Crystal  Theory  Remark  Electronic dielectric constant ε_el  ε_static
non-crystalline Al0.58Ti0.42O1.71  r2SCAN+rVV10  a learned potential made the glass  3.94  16.6